First-principles data

Q: What does r2SCAN+rVV10 give for ZrLa2N2S2 (space group I4/mmm, No. 139)?
A: The unit-cell volume is 266.4 Å³ and the number of formula units Z is 2.

Q: What does r2SCAN meta-GGA give for Rh2LaSi2 (space group I4/mmm, No. 139)?
A: The unit-cell volume is 176.4 Å³, the number of formula units Z is 2 and the volume per atom is 17.64 Å³.

Task: estimate the TM result for Cu2Au3 (space group R-3m, No. 166).
Answer: unit-cell volume (hexagonal axes, 15 atoms) 226.0 Å³

Q: What does r2SCAN meta-GGA give for MgNa2GeO4 (space group Pc, No. 7)?
A: The unit-cell volume (16 atoms) is 213.4 Å³ and the volume per atom is 13.34 Å³.

Q: What does PET-MAD-S 1.6 (machine-learned potential) give for Zn2BeSSe2 (space group Imm2, No. 44)?
A: The unit-cell volume (Z = 2) is 236.7 Å³.

Task: estimate the SevenNet-0 (machine-learned potential) result for SO2 (space group P41212).
Answer: unit-cell volume (Z = 4) 255.3 Å³

Task: estimate the GGA-PBEsol result for In2CTe (space group R3m, No. 160).
Answer: unit-cell volume (hexagonal axes) 291.8 Å³, number of atoms in the cell 12 and volume per atom 24.32 Å³

Task: estimate the PBE+D3(BJ) result for Al2PAs (space group Cm, No. 8).
Answer: unit-cell volume 343.9 Å³ and number of formula units Z 4

Task: estimate the HSE06+D3 result for Mg2Li2S3 (space group R-3m, No. 166).
Answer: unit-cell volume (hexagonal axes, 21 atoms) 324.9 Å³

Task: estimate the GGA-PBEsol result for CsSbN2 (space group Fd-3m, No. 227).
Answer: unit-cell volume 705.7 Å³, number of formula units Z 8 and volume per atom 22.05 Å³

Task: estimate the GGA-PBE result for Cu6AgKO4 (space group R-3m, No. 166).
Answer: unit-cell volume (hexagonal axes) 587.5 Å³, number of atoms in the cell 36 and volume per atom 16.32 Å³

Q: What does PET-OMat-S (machine-learned potential) give for ordered Ga0.5Al0.5P0.5Sb0.5 (space group Pm, No. 6)?
A: The unit-cell volume is 201.1 Å³ and the number of atoms in the cell is 8.

Q: What does GGA-PBEsol give for Zn2MgCu3Ir6 (space group Cmm2, No. 35) (remark: doubtful: it relaxed to a cell whose proportions differ from the given one's by over 8%)?
A: The unit-cell volume is 325.5 Å³ and the number of atoms in the cell is 24.

Task: estimate the PET-MAD-S 1.6 (machine-learned potential) result for SnAu2Pd3As2 (space group Cm, No. 8) (remark: doubtful: it relaxed to a cell whose proportions differ from the given one's by over 8%).
Answer: unit-cell volume 288.9 Å³ and number of atoms in the cell 16

Task: estimate the r2SCAN+U result for HgCu2Rb4O4 (space group Pbam, No. 55).
Answer: unit-cell volume (Z = 4) 1025 Å³

Task: estimate the r2SCAN meta-GGA result for Sr2IrGa3 (space group P63/mmc).
Answer: unit-cell volume (Z = 2) 254.2 Å³

Task: estimate the r2SCAN+U result for HfCoF6 (space group P-1, No. 2).
Answer: unit-cell volume 117.8 Å³ and number of formula units Z 1

Task: estimate the r2SCAN+U result for TiFeSr3O7 (space group Aea2, No. 41).
Answer: unit-cell volume (Z = 4) 611.0 Å³

Task: estimate the r2SCAN+rVV10 result for Gd4Po3S4 (space group C2/m, No. 12).
Answer: unit-cell volume (22 atoms) 638.2 Å³

Q: What does r2SCAN meta-GGA give for Zr2NiOsSb2 (space group P-4m2)?
A: The unit-cell volume is 121.1 Å³, the number of formula units Z is 1 and the volume per atom is 20.19 Å³.

Task: estimate the r2SCAN meta-GGA result for ScAs3Se6 (space group C2/c, No. 15).
Answer: unit-cell volume 2184 Å³ and number of formula units Z 8

Task: estimate the r2SCAN meta-GGA result for V2Al (space group I4/mmm).
Answer: unit-cell volume (6 atoms) 84.72 Å³

Task: estimate the r2SCAN+rVV10 result for alpha-GaAgO2.
Answer: unit-cell volume (hexagonal axes) 142.1 Å³ and number of formula units Z 3

Q: What does r2SCAN meta-GGA give for CsCl-type BeCo?
A: The unit-cell volume (2 atoms) is 17.04 Å³ and the volume per atom is 8.520 Å³.

Q: What does Stillinger-Weber (force field) give for Zn2Hg3S5 (space group R3m, No. 160)?
A: The unit-cell volume (hexagonal axes) is 685.5 Å³ and the number of formula units Z is 3.

Q: What does r2SCAN+rVV10 give for FeSc2Si2 (space group C2/m, No. 12)?
A: The unit-cell volume (20 atoms) is 326.8 Å³ and the volume per atom is 16.34 Å³.

Q: What does GGA-PBEsol give for AgSrAs (space group P-6m2, No. 187)?
A: The unit-cell volume (Z = 1) is 73.53 Å³ and the volume per atom is 24.51 Å³.

Q: What does PET-OMat-S (machine-learned potential) give for CdZnHgSe3 (space group Cc, No. 9)?
A: The unit-cell volume is 669.7 Å³ and the number of atoms in the cell is 24.

Task: estimate the BLYP result for SnO2 (space group Fd-3m, No. 227).
Answer: unit-cell volume (Z = 16) 793.0 Å³ and volume per atom 16.52 Å³

Q: What does GGA-PBE give for CuNi (space group P-6m2, No. 187)?
A: The unit-cell volume is 22.71 Å³, the number of formula units Z is 1 and the volume per atom is 11.35 Å³.

Task: estimate the r2SCAN+rVV10 result for ordered CdI0.5Br1.5 (space group C2/m, No. 12).
Answer: unit-cell volume 739.2 Å³ and number of atoms in the cell 24

Q: What does r2SCAN meta-GGA give for In4S3 (space group Pnnm, No. 58)?
A: The unit-cell volume (Z = 4) is 731.1 Å³.